Computed values

| Formula | Space group | System | Theory | Result |
|---|---|---|---|---|
| barium iridium silicide BaIrSi<sub>2</sub> | R-3m, No. 166 | - | DFT (r2SCAN) | real part of the dielectric function at 633 nm -3.9; ε<sub>2</sub> at 633 nm 7.3 |
| Pb<sub>2</sub>ZnO<sub>2</sub>Cl<sub>2</sub> | C2/m, No. 12 | - | hybrid DFT (HSE06) | theoretical smallest direct band-gap energy E<sub>g</sub>,dir 3.64 eV |
| C<sub>18</sub>H<sub>28</sub>Br<sub>2</sub> | P-1, No. 2 | - | r2SCAN+rVV10 | bulk/shear modulus ratio 2.18; longitudinal elastic wave velocity (v<sub>l</sub>) 3.56 km s⁻¹; transverse speed of sound 1.90 km s⁻¹; mean sound speed 2.12 km s⁻¹; Θ<sub>D</sub> 307 K; κ<sub>min</sub> 0.97 W m-1 K-1 |
| Na3Y3IrO8 | R-3m | - | DFT (r2SCAN) | distance to the convex hull 89 meV atom⁻¹; crystal binding energy relative to isolated atoms 5.60 eV atom⁻¹; volumetric mass density 5.21 g/cm³; heat of formation with spin-orbit effects included -2.585 eV atom⁻¹; atomization energy per atom with SOC 5.56 eV atom⁻¹ |
| cubic Cu<sub>3</sub>B<sub>7</sub>O<sub>13</sub>Cl | - | - | r2SCAN+U | average Bader volume of Cu 10.4 Å^3; average Bader volume of B 1.1 Å^3; average Bader volume of O 11.2 Å^3; average Bader volume of Cl 27.9 Å^3 |
| Mg<sub>4</sub>Pd<sub>7</sub>Ga<sub>6</sub> intermetallic | Im-3m, No. 229 | - | DFT (r2SCAN) | absorption cross section per unit volume of a small sphere in water from 400 to 700 nm 20 μm²/μm³; absorption cross section per unit volume of a small sphere in water from 700 to 1350 nm 3.8 μm²/μm³ |
| thallium erbium selenide TlErSe<sub>2</sub> | R-3m, No. 166 | p-type conduction | r2SCAN + SOC | maximum PF/τ at 300 K 2.4 ×10¹⁰ W/(m K² s); maximum PF/τ at 600 K 6.7 ×10¹⁰ W/(m K² s); maximum PF/τ at 900 K 12 ×10¹⁰ W/(m K² s) |
| Zr<sub>4</sub>NbZn<sub>3</sub> intermetallic | P4/mmm, No. 123 | - | DFT (r2SCAN) | unscreened free-electron (Drude) plasma energy 3.70 eV; minimum Drude plasma frequency over polarization directions 2.25 eV; first (lowest) plasmon energy 16.08 eV; opaque-surface solar absorptance α<sub>sol</sub> 42 %; T<sub>lum</sub> (film thickness 10 nm) 20 %; width of the hyperbolic region 0.00 eV |
| BaMgAgGa intermetallic | R3m, No. 160 | +1.2% uniaxial deformation along [0001] | DFT (r2SCAN) | cell parameter a 4.723 angstrom; lattice parameter c 17.79 angstrom; volumetric mass density 4.917 g/cm³; mean nearest-neighbor separation 2.908 angstrom; shortest Ag–X distance (X in the first shell) 2.753 angstrom; distance from silver to the furthest atom in its first coordination sphere 2.884 angstrom |
| nickel aluminum germanide Ni<sub>7</sub>AlGe<sub>2</sub> | I4/mmm, No. 139 | - | DFT (r2SCAN) | average Bader volume of Ni 12.8 Å^3; average Bader volume of Al 5.4 Å^3; average Bader volume of Ge 13.6 Å^3 |
| Pd2Al | Pnma | (100) surface, 5.4 Å film | HISS+SOC | E<sub>vac</sub> − E<sub>F</sub> 4.31 eV |
| Ca<sub>8</sub>GaAl<sub>2</sub> intermetallic | C2/m, No. 12 | - | DFT (r2SCAN) | elastic stiffness constant C<sub>11</sub> 47.9 GPa; elastic stiffness constant C<sub>12</sub> 13.9 GPa; elastic stiffness constant C<sub>13</sub> 13.6 GPa; elastic stiffness constant C<sub>22</sub> 62.9 GPa; elastic stiffness constant C<sub>23</sub> 18.6 GPa; elastic stiffness constant C<sub>33</sub> 49.9 GPa |